First-principles data

orthorhombic MgZnSb2 [#29] | r²SCAN | density 5.24 g/cm³ | energy above competing phases 49 meV/atom | cohesive energy 2.28 eV/atom
orthorhombic GdPS [#62], (001) facet, terminated by S over S and Gd | r²SCAN | outer atoms move out from slab middle (S) 0.05 Å
fluorite CaF2, (110) facet | r2SCAN+rVV10 | surface energy 0.78 J/m2 [experiment: CaF2 (Fm-3m): surface energy = 0.45 J/m² (experimental)]
trigonal NaMgMoF6 [#163] | r2SCAN+U | site moments (Mo) 1.76 μB
cubic LiLuNiPb [#216] | GGA-PBEsol | calculated band gap 0.35 eV
cubic Sc4Os7Ge6 [#229] | GGA-PBEsol | bulk modulus 206 GPa
cubic LiScCoSb [#216] | r²SCAN | mean Bader charge (Li) 0.83 e | mean Bader charge (Sc) 1.36 e | mean Bader charge (Co) -1.02 e | mean Bader charge (Sb) -1.17 e
a-Hf16.67Si16.67O66.67, C_O, average over sites | HSE06 (remark: this method missed its lab check; a learned potential made the glass) | vertical level above valence band (charge 0 to +1) 1.37 eV | vertical level below conduction band (charge 0 to +1) 4.57 eV | vertical level above valence band (charge -1 to 0) 1.32 eV | vertical level below conduction band (charge -1 to 0) 4.62 eV | vertical level above valence band (charge -1 to -2) 5.03 eV | vertical level below conduction band (charge -1 to -2) 0.90 eV
monoclinic Os8Al4Ge3Si6 [#9] | r²SCAN | formation energy -0.40 eV/atom
hexagonal Cs6CaS4 [#186] | r2SCAN+rVV10 | mean Bader basin volume (Cs) 39.0 Å³ | mean Bader basin volume (Ca) 14.8 Å³ | mean Bader basin volume (S) 41.3 Å³
PuZnPN [R-3m] | HSE06 | calculated gap of one spin 1.72 eV
monoclinic Yb2SiS4 [#11] | r2SCAN shifted to the HSE06 gap | calculated onset above band gap 0.04 eV | onset of direct absorption at 10 per μm 2.31 eV | direct absorption at 589 nm 5.2 per μm | efficiency of an ideal solar cell 0.5 μm thick by direct absorption 21.6 %